Simulation summary

DFT (PBEsol) gives Ti₂Ru₃BiAs (space group Cm) a cell volume V of 227.0 Å³ and a number of atoms in the cell of 14.
PET-OMAD-S (machine-learned potential) gives simple cubic arsenic a cell volume V (1 atom) of 19.55 Å³.
DFT (r2SCAN) predicts that SbBO4 (space group I41/amd) has a cell volume V (Z = 4) of 215.5 Å³.
DFT (PBEsol) gives AgCuAl₆ (space group Cmmm) a cell volume V of 247.8 Å³ and a number of formula units Z of 2.
DFT (r2SCAN) gives WRh (space group Pmma) a cell volume V of 58.48 Å³ and a number of atoms in the cell of 4.
DFT (PBEsol) gives NaCl-type strontia a cell volume V of 135.3 Å³ and a number of atoms in the cell of 8.
rVV10 predicts that BiYO₃ (space group R3̄) has a cell volume V (hexagonal axes, 30 atoms) of 477.1 Å³ and a volume per atom of 15.90 Å³.
hybrid DFT (HSE06) gives Cs₃K(SO₄)Te (space group Pmn2₁) a cell volume V of 589.2 Å³, a number of formula units Z of 2 and a volume per atom of 29.46 Å³.
PET-OMat-S+D3(BJ) (machine-learned potential) predicts that MoSSe (space group P6̄m2) has a cell volume V of 111.3 Å³ and a number of formula units Z of 2.
r2SCAN+U predicts that K₁₄Cu₁₂O₁₃ (space group Pm3̄m) has a cell volume V of 837.3 Å³ and a number of formula units Z of 1.
DFT (r2SCAN) predicts that Zr₃Ru₂Sn₃ (space group P6̄2m) has a cell volume V of 161.0 Å³ and a number of formula units Z of 1.
DFT (r2SCAN) predicts that La3Au3As4 (space group I-43d) has a cell volume V (40 atoms) of 950.8 Å³.